First-principles data

r2SCAN+rVV10 run on Pb2PoS in R-3m finished: distance to the next valence band = 0.39 eV
r2SCAN meta-GGA run on Sr2HfSnO6 in P21/c finished: distance to the next valence band = 0.00 eV
r2SCAN meta-GGA run on Bi2WO6 in Aea2 finished: distance to the next valence band = 0.25 eV
r2SCAN+rVV10 run on Sr3AsN in Imma finished: distance to the next valence band = 0.00 eV
r2SCAN+rVV10 run on K2SiS3 in P-1 finished: distance to the next valence band = 0.02 eV
r2SCAN meta-GGA run on Li3AlGeO5 in Pna2_1 finished: distance to the next valence band = 0.00 eV
r2SCAN meta-GGA run on K2Li2PdO4 in C2/m finished: distance to the next valence band = 0.00 eV
r2SCAN+rVV10 run on rhombohedral InSe finished: distance to the next valence band = 1.12 eV
r2SCAN meta-GGA run on ordered Mg2Ge0.5Si0.5 in R-3m finished: distance to the next valence band = 0.00 eV
r2SCAN meta-GGA run on CsTlTeF6 in P3 finished: distance to the next valence band = 1.75 eV
r2SCAN+rVV10 run on C11H13BrN2O2 in P21 finished: distance to the next valence band = 0.00 eV
r2SCAN+rVV10 run on C12H16S2 in Pc finished: distance to the next valence band = 0.02 eV
r2SCAN+rVV10 run on C10H14 in P2_1/c finished: distance to the next valence band = 0.37 eV
r2SCAN+rVV10 run on C30H18N6 in P-1 finished: distance to the next valence band = 0.12 eV
r2SCAN meta-GGA run on K3HoSi2O7 in P6_3/mcm finished: distance to the next valence band = 0.00 eV
r2SCAN+rVV10 run on Ag3TeS3I in R3m finished: distance to the next valence band = 0.00 eV
r2SCAN+rVV10 run on CsGaHfCl6 in P-31c finished: distance to the next valence band = 0.00 eV
r2SCAN meta-GGA run on TaO2F in Cc finished: distance to the next valence band = 0.04 eV
r2SCAN+rVV10 run on SrAg2SnSe2S2 in C2 finished: distance to the next valence band = 1.80 eV
r2SCAN meta-GGA run on Pb4Sn3WO13 in R3m finished: distance to the next valence band = 0.22 eV
r2SCAN+rVV10 run on C18H14O3 in P-1 finished: distance to the next valence band = 0.02 eV
r2SCAN+rVV10 run on C8H6BrN in P-1 finished: distance to the next valence band = 0.07 eV
r2SCAN meta-GGA run on CsCOF3 in P2_1/c finished: distance to the next valence band = 0.00 eV
r2SCAN+rVV10 run on PbSnTe2 in R-3m finished: distance to the next valence band = 1.45 eV
r2SCAN+rVV10 run on CsCaI2Br in P4/mmm finished: distance to the next valence band = 0.08 eV
r2SCAN+rVV10 run on ordered Rb0.25K0.25Na0.5Br in P2/m finished: distance to the next valence band = 0.00 eV
r2SCAN meta-GGA run on FeAsP in Pmn21 finished: distance to the next valence band = 0.23 eV
r2SCAN meta-GGA run on CuAuS in Cmcm finished: distance to the next valence band = 0.05 eV
r2SCAN+rVV10 run on (NH4)4P4S8·2H2O in Pbam finished: distance to the next valence band = 0.00 eV
r2SCAN+rVV10 run on C7H8Br2Pd in Pnma finished: distance to the next valence band = 0.00 eV
r2SCAN meta-GGA run on YPS in Pnma finished: distance to the next valence band = 0.00 eV
r2SCAN+rVV10 run on Tl4Pm3YS8 in R-3m finished: distance to the next valence band = 0.65 eV